Simulation summary

Crystal  Symmetry  Case  Theory  Result
Zn7Ni5Sc  #44  -  DFT (r2SCAN)  ε2^inter(0.5 eV) 95; ε2^inter(0.75 eV) 52; ε2^inter(1 eV) 38; ε2^inter(1.25 eV) 27; ε2^inter(1.5 eV) 22; ε2^inter(2 eV) 18
UBa2Li3Se6  #12  -  r2SCAN+rVV10  magnetic moment per atom 0.00 μB per atom
ScGe2BiTe5  P3m1  -3% biaxial strain in the (0001) plane, other dimensions held  TASK  hole effective mass mh* harmonically averaged over directions 0.091 m₀
Pd2CuAu3  Cmmm  -  DFT (r2SCAN)  DOS at the Fermi level (SOC included) 0.37 per eV per atom